First-principles data

Formula	Space group	Functional	Result
scheelite-type SrMoO4	-	DFT (PBE)	conventional cell volume 363.8 Å³; number of formula units Z 4
rhombohedral Ga2B2P3Sb	R3m	DFT (PBEsol)	volume of the unit cell (hexagonal axes) 416.0 Å³; number of formula units Z 3